DFT results

When NaBiO3 (P-1) is calculated with r²SCAN+rVV10, the unit cell volume is 288.8 Å³, the number of formula units Z is 4 and the volume per atom is 14.44 Å³.
We ran GGA-PBEsol on Mn8C3N (C2/m) and found that its unit cell volume is 223.8 Å³ and its number of atoms in the cell is 24.
When SrYPd2 (Pmmn) is calculated with r²SCAN, the unit-cell volume is 199.4 Å³, the number of atoms in the cell is 8 and the volume per atom is 24.93 Å³.
When orthorhombic TaNi₄B₂ (Cmmm) is calculated with r²SCAN, the volume of the unit cell is 137.2 Å³ and the number of atoms in the cell is 14.
We ran PET-OMat-S (machine-learned potential) on orthorhombic Ba₂SrMgS₄ (Cmmm) and found that its cell volume (16 atoms) is 467.5 Å³ and its volume per atom is 29.22 Å³.
We ran PET-OMAD-S (machine-learned potential) on rock-salt CaS (Fm-3m) and found that its volume of the conventional unit cell is 178.8 Å³, its number of atoms in the cell is 8 and its volume per atom is 22.34 Å³.
When tetragonal LaBeSiH (P4/nmm) is calculated with r²SCAN, the unit cell volume (Z = 2) is 125.4 Å³.
We ran PBE+D3 on rock salt NaBr (Fm-3m) and found that its volume of the conventional unit cell (8 atoms) is 205.1 Å³ and its volume per atom is 25.64 Å³.